First-principles data

1. Al2Si2O7 in P-1: r2SCAN cell volume V (Z = 1) 114.6 Å³
2. rhombohedral ZnHg4S4Se in R3m: r2SCAN unit cell volume (hexagonal axes) 760.2 Å³, number of atoms in the cell 30
3. Cr2SbAsO6 in R3: r2SCAN+rVV10 unit cell volume (hexagonal axes) 407.7 Å³, number of atoms in the cell 30
4. Sn4Se5S3 in Cm: HSE06 unit cell volume (24 atoms) 619.0 Å³, volume per atom 25.79 Å³
5. Tl4YNp3Se8 in R-3m: r2SCAN+rVV10 volume of the conventional unit cell (hexagonal axes, Z = 3) 1427 Å³, volume per atom 29.72 Å³
6. cubic perovskite FeRbF3: SevenNet-0 (machine-learned potential) (remark: not the ground state) unit-cell volume 75.81 Å³, number of atoms in the cell 5, volume per atom 15.16 Å³
7. cubic ZnRuK2C6N6 in Fm-3m: PBEsol unit cell volume 1171 Å³, number of atoms in the cell 64
8. Ta3NbO10 in Pm: MACE-MPA-0 (machine-learned potential) (remark: doubtful) unit cell volume 199.7 Å³, number of formula units Z 1, volume per atom 14.27 Å³
9. tetragonal Pb2SSe in P4/mmm: r2SCAN unit cell volume 112.5 Å³, number of formula units Z 1, volume per atom 28.11 Å³
10. fluorite-type In2Au: PBEsol unit cell volume (12 atoms) 279.2 Å³, volume per atom 23.27 Å³
11. orthorhombic IrCuNiMo in Pmmm: PBEsol unit cell volume (Z = 1) 51.36 Å³
12. trigonal SnPb2S2Se in P3m1: MACE-MPA-0 (machine-learned potential) unit cell volume (Z = 1) 165.0 Å³, volume per atom 27.49 Å³
13. BaSrRu2Rh4In8 in P2/m: PET-OMat-S (machine-learned potential) unit cell volume 359.5 Å³, number of formula units Z 1, volume per atom 22.47 Å³
14. orthorhombic AuPt2O6 in Pnnm: r2SCAN unit-cell volume 199.6 Å³, number of formula units Z 2, volume per atom 11.09 Å³
15. t-HfO2: PET-OMat-S+D3(BJ) (machine-learned potential) unit cell volume (6 atoms) 66.16 Å³, volume per atom 11.03 Å³
16. Na4PtO4 in I4/m: MACE-MPA-0 (machine-learned potential) unit cell volume (18 atoms) 249.4 Å³
17. Ir2GeSi in Pmn21: SevenNet-l3i5 (machine-learned potential) unit-cell volume (8 atoms) 120.3 Å³
18. gray Se: MS2 volume of the conventional unit cell (3 atoms) 88.35 Å³, volume per atom 29.45 Å³
19. rhombohedral Mo3NiSe8 in R-3: PBEsol cell volume V (hexagonal axes) 673.9 Å³, number of atoms in the cell 36
20. PdGe2 in Pnnm: PBEsol volume of the conventional unit cell 103.5 Å³, number of formula units Z 2
21. orthorhombic GaIn2Sb3 in Imm2: r2SCAN volume of the conventional unit cell (12 atoms) 396.0 Å³, volume per atom 33.00 Å³
22. tetragonal SnAu2Sb in P4/mmm: r2SCAN unit cell volume (Z = 1) 92.60 Å³
23. trigonal Bi2SeS2 in P-3m1: r2SCAN+rVV10 unit cell volume (5 atoms) 137.7 Å³
24. trigonal ordered Ta0.5Nb0.5C in P3m1: PBE volume of the conventional unit cell (12 atoms) 135.2 Å³, volume per atom 11.27 Å³